Computed values

[DFT (LDA)] GaAl3As2Sb2 [P3m1]: unit cell volume = 202.2 Å³, number of atoms in the cell = 8
[optB88-vdW] LaCaCu2Ga2 [P-3m1]: unit cell volume (6 atoms) = 129.4 Å³
[DFT-r2SCAN] ScMg3Ag2 [Pmc21]: unit cell volume = 242.6 Å³, number of atoms in the cell = 12
[DFT-r2SCAN] Y4AuZn [P4/mmm]: unit cell volume = 161.3 Å³, number of atoms in the cell = 6